Simulation summary

Q: What does r²SCAN+U give for the (001) surface of GdY3Fe4O12 (Pm) (remark: with the H2O split)?
A: The adsorption energy E_ads of H₂O on a surface metal or metalloid cation is -1.86 eV and the relative energy of adsorption ΔEad(CO) − ΔEad(H₂O) at a surface metal or metalloid ion is 1.39 eV.